Cu2WO4 (P-1), F on O's site, site 2i at 0.49 0.45 0.66 / r2SCAN with HSE06 band edges / (+/0) level relative to the valence band maximum: 1.40 eV / (+/0) level's depth below the conduction band minimum: 0.93 eV / (0/−) level relative to the valence band maximum: 1.89 eV / (0/−) level's depth below the conduction band minimum: 0.45 eV
orthorhombic Cu2AuSi (Pmmm) / r2SCAN / unscreened free-carrier plasma energy ħω_p: 7.45 eV / lowest unscreened intraband plasma energy over electric-field directions: 7.08 eV / lowest plasmon energy ħω_pl: 16.24 eV / localized surface plasmon resonance quality factor −ε1/ε2 at 633 nm: 0.93 / solar absorptance αs (opaque): 25 % / light transmittance τv of a 10 nm layer: 26 %